{"formula": "Si4B12O13", "sg": "P-3m1", "xc": "harmonic phonons in HSE06 (as a correction to r2SCAN's)", "HSE06 frequency of the softest zone-centre optic mode (negative when imaginary) [1/cm]": 51, "maximum HSE06 phonon frequency at Γ (no NAC) [1/cm]": 1485, "minimum phonon frequency over cell-doubling q-points from HSE06 (negative values denote imaginary frequencies) [1/cm]": 45, "HSE06 most negative phonon frequency (0 if no imaginary modes) [1/cm]": 0, "maximum phonon frequency (HSE06) [1/cm]": 1485, "average phonon frequency (HSE06) [1/cm]": 663}
{"formula": "rhombohedral Ca2Pd2Te", "sg": "R-3m", "xc": "r²SCAN", "calculated energy gap [eV]": 0.36}
{"formula": "orthorhombic RbNaPtP2", "sg": "Cmcm", "xc": "r²SCAN", "average Rb Bader charge [e]": 0.77, "average Na Bader charge [e]": 0.84, "average Pt Bader charge [e]": -0.49, "average P Bader charge [e]": -0.56}
{"formula": "Ni12PtGa3", "sg": "P4/mmm", "xc": "r²SCAN", "Ga 4p orbital occupancy per atom": 2.6, "mean energy of the filled gallium 4p states measured from the Fermi level [eV]": -4.39}
{"formula": "tetragonal CuInSnS4", "sg": "P4122", "xc": "r2SCAN+rVV10", "net magnetization [Bohr magnetons per atom]": 0.00}
{"formula": "KZr2(PO4)3", "sg": "R-3c", "xc": "r²SCAN", "K 3p orbital occupancy per atom": 6.0, "band center ε_3p − E_VBM of occupied K states [eV]": -11.16, "Zr 4d orbital occupancy per atom": 1.7, "band center ε_4d − E_VBM of occupied Zr states [eV]": -3.95, "P 3p orbital occupancy per atom": 1.0, "band center ε_3p − E_VBM of occupied P states [eV]": -5.04}
{"formula": "orthorhombic ordered Hg0.25Zn0.75Te", "sg": "Pmn21", "xc": "HSE", "calculated smallest direct band-gap energy Eg,dir [eV]": 1.65, "calculated electronic band gap Eg with SOC included [eV]": 1.35}
{"formula": "tetragonal CsMgTeBr", "sg": "P-42m", "xc": "r2SCAN+rVV10", "calculated energy gap [eV]": 3.11}
{"formula": "film of tetragonal ThCl4(001) on tetragonal PdSe(001)", "xc": "r2SCAN+rVV10 with HSE06 band edges", "barrier height for holes going from the film to the substrate [eV]": -2.29, "barrier height for electrons going from the substrate to the film [eV]": 1.88}
{"formula": "cubic ordered In0.75Al1.25O3", "sg": "Ia-3d", "xc": "r²SCAN", "root-mean-square displacement of In along one axis at 298 K [Å]": 0.067, "root-mean-square displacement of Al along one axis at 298 K [Å]": 0.060, "root-mean-square displacement of O along one axis at 298 K [Å]": 0.073}
{"formula": "Mg8RuZn2", "sg": "C2/m", "xc": "r²SCAN", "average Mg Bader charge [e]": 1.40, "average Ru Bader charge [e]": -5.58, "average Zn Bader charge [e]": -2.79}
{"formula": "YScN2", "sg": "R-3m", "xc": "r²SCAN", "ΔE(VB1–VB2) [eV]": 0.02}